Calculated properties

At the r2SCAN level, ScTiS3 (R-3) shows a conventional cell volume (hexagonal axes) of 605.7 Å³ and a number of atoms in the cell of 30.
At the mBEEF level, BaMg2N2 (P-3m1) shows a conventional cell volume (5 atoms) of 77.96 Å³.
According to PBEsol, SrTiSb (I4/mmm) has a conventional cell volume of 320.7 Å³, a number of atoms in the cell of 12 and a volume per atom of 26.73 Å³.
At the MACE-MPA-0 (machine-learned potential) level, NiCu2 (Fm-3m) shows a volume of the conventional unit cell (Z = 4) of 168.9 Å³.